DFT (PBEsol) gives SrPd2GeP [I4mm] a conventional cell volume of 182.7 Å³ and a number of formula units Z of 2.